DFT results

Q: What does r2SCAN give for BiZrO4 (P-1)?
A: The mass density is 7.60 g/cm^3, the decomposition energy ΔEd (compound minus competing phases) is 44 meV/atom and the cohesive energy of the solid is 5.60 eV atom⁻¹.

Q: What does HSE06 give for a neutral Ge interstitial in La2Ni2GeAs (P-6m2) (24-atom cell, from the pure elements) (remark: doubtful: it includes the strain energy of another functional's geometry)?
A: The energy of formation is 0.11 eV.

Task: estimate the r2SCAN result for CrRhAs2 (#26).
Answer: mean net atomic charge of Cr from Bader analysis 0.93 e, mean net atomic charge of Rh from Bader analysis -0.11 e and mean net atomic charge of As from Bader analysis -0.41 e

Task: estimate the r²SCAN+U result for the (100) surface of ZnCr2O4 (Fd-3m).
Answer: energy of adsorption Ead of H bound to an anion -0.34 eV

Q: What does r²SCAN + SOC give for electrons in InGa2N3 (Cmc21)?
A: The Seebeck coefficient at 300 K and a carrier concentration of 1e+18 cm⁻³ is -241 μV/K, the Seebeck coefficient at 300 K and a carrier concentration of 1e+19 cm⁻³ is -87 μV/K and the Seebeck coefficient at 300 K and a carrier concentration of 1e+20 cm⁻³ is -24 μV/K.

Q: What does r2SCAN give for TiNiIr (#194)?
A: The stiffness coefficient c11 is 410 GPa, the stiffness coefficient c12 is 205 GPa, the stiffness coefficient c13 is 135 GPa, the stiffness coefficient c33 is 488 GPa and the stiffness coefficient c44 is 90.0 GPa.

Task: estimate the r2SCAN result for Au7Sn2 (#166).
Answer: E_f 0.06 eV atom⁻¹

Q: What does r2SCAN give for the (110) surface of Fe2CoSn3 (Cmmm)?
A: The surface formation energy is 0.91 J/m^2.